DFT results

## arsenopyrite-type RuSbS
TASK results
theoretical excess of the least direct gap over the band gap in TASK: 0.31 eV